Calculated properties

Ga4Al4NP7 in Cm, No. 8 | GFN1-xTB (tight binding) | volume of the unit cell (32 atoms): 664.5 Å³